Simulation summary

orthorhombic Ba₂Cu₅Zn₅ [Pmmm] by DFT (r2SCAN) => volume-normalised absorption cross-section of a small spherical particle in water over 400–700 nm 24 μm²/μm³, volume-normalised absorption cross-section of a small spherical particle in water over 700–1350 nm 3.3 μm²/μm³
tetragonal Sr₂PdCu₃As₄ [P-4m2] by DFT (r2SCAN) => volume-normalised absorption cross-section of a small spherical particle in water over 400–700 nm 23 μm²/μm³, volume-normalised absorption cross-section of a small spherical particle in water over 700–1350 nm 8.9 μm²/μm³
monoclinic BiSbAs [C2/m] by r2SCAN+rVV10 => volume-normalised absorption cross-section of a small spherical particle in water over 400–700 nm 8.3 μm²/μm³, volume-normalised absorption cross-section of a small spherical particle in water over 700–1350 nm 2.9 μm²/μm³
Nb12SnSb3 [Pmmm] by DFT (r2SCAN) => volume-normalised absorption cross-section of a small spherical particle in water over 400–700 nm 10 μm²/μm³, volume-normalised absorption cross-section of a small spherical particle in water over 700–1350 nm 3.7 μm²/μm³